Calculated properties

Within HISS, a 2D sheet of ordered W0.5Mo0.5S0.5Se1.5 (No. 10) (2L) is found to have a surface electron affinity χ of 4.06 eV. the (010) ordered Sr0.25Ca0.75Te surface (No. 65) (outermost layer Ca2Te2, subsurface SrCaTe2, from the bulk band edges) was studied in r2SCAN+rVV10, where its surface electron affinity χ equals 2.95 eV.